Calculated properties

Calculations on Ag$_{16}$Cd$_{8}$Ge$_{7}$RuS$_{32}$ (P1) with r2SCANh yield a unit cell volume (Z = 1) of 1472 Å³. Calculations on Ag$_{5}$ZrMg$_{4}$ (P4/mmm) with PET-OMat-S (machine-learned potential) (remark: doubtful: it relaxed to a cell whose proportions differ from the given one's by over 8%) yield a unit cell volume (10 atoms) of 188.9 Å³ and a volume per atom of 18.89 Å³. With BEEF-vdW, we obtain for Mo$_{3}$ZrTi$_{4}$C$_{4}$ (R3m) a unit cell volume (hexagonal axes, 36 atoms) of 481.1 Å³. With optPBE-vdW, we obtain for Ba2FHI2 (P-4m2) a unit cell volume of 177.3 Å³, a number of formula units Z of 1 and a volume per atom of 29.55 Å³. With r²SCAN, we obtain for V5Ru (Cmmm) a unit cell volume (12 atoms) of 158.0 Å³. Calculations on Ga$_{2}$Zn$_{2}$Mg (I4/mmm) with r²SCAN yield a unit cell volume (Z = 2) of 173.2 Å³ and a volume per atom of 17.32 Å³. Calculations on Al$_{3}$Ru$_{6}$Nb$_{2}$Ti (Immm) with PBEsol yield a unit cell volume of 339.1 Å³ and a number of formula units Z of 2. Calculations on Ti2CdPb (P4/mmm) with PBE yield a unit cell volume of 78.98 Å³ and a number of atoms in the cell of 4. With r²SCAN, we obtain for Ta$_{2}$GeB$_{2}$ (Pmmn) a unit cell volume of 119.3 Å³ and a number of formula units Z of 2. With HSE06, we obtain for NbMo$_{2}$VC$_{4}$ (Cmmm) a unit cell volume of 159.8 Å³ and a number of atoms in the cell of 16. Calculations on ZnMgO$_{2}$ (P3m1) with LDA yield a unit cell volume (4 atoms) of 46.52 Å³. With r2SCAN+rVV10, we obtain for BaS2 (Immm) a unit cell volume of 180.4 Å³ and a number of formula units Z of 2. Calculations on AuNaKAsO$_{4}$ (I$\bar{4}$) with SevenNet-0 (machine-learned potential) yield a unit cell volume of 260.3 Å³ and a number of formula units Z of 2. With r²SCAN, we obtain for Cd$_{2}$O$_{3}$ (R$\bar{3}$m) a unit cell volume (hexagonal axes, Z = 3) of 195.4 Å³. Calculations on NiMnP (P4/nmm) with PBEsol yield a unit cell volume of 66.01 Å³, a number of atoms in the cell of 6 and a volume per atom of 11.00 Å³. With r2SCAN+U+rVV10, we obtain for Ba2Ca5AgW8O32 (P1) a unit cell volume of 654.7 Å³ and a number of formula units Z of 1. Calculations on AlB2-type TiB2 (P6/mmm) with LAK yield a unit cell volume of 25.89 Å³, a number of formula units Z of 1 and a volume per atom of 8.630 Å³. With r²SCAN, we obtain for Ir$_{2}$RuVO$_{8}$ (Immm) a unit cell volume of 249.8 Å³ and a number of formula units Z of 2. Calculations on Mg$_{3}$LaRb$_{2}$F$_{12}$ (R$\bar{3}$m) with r²SCAN yield a unit cell volume (hexagonal axes, Z = 3) of 795.4 Å³. Calculations on BAl$_{2}$N$_{2}$As (I$\bar{4}$m2) with rev-vdW-DF2 yield a unit cell volume (12 atoms) of 147.8 Å³. With r²SCAN, we obtain for Mg13Al2O16 (C2/m) a unit cell volume of 576.0 Å³ and a number of formula units Z of 2. With r²SCAN, we obtain for Ga$_{2}$Cd$_{2}$AuAgTe$_{6}$ (P1) a unit cell volume of 384.6 Å³, a number of atoms in the cell of 12 and a volume per atom of 32.05 Å³. Calculations on B$_{5}$AlN$_{4}$P$_{2}$ (R3) with PET-OMAD-S (machine-learned potential) yield a unit cell volume (hexagonal axes, 36 atoms) of 320.1 Å³. Calculations on ScCuSeTe (R3m) with PBEsol yield a unit cell volume (hexagonal axes) of 314.8 Å³ and a number of atoms in the cell of 12.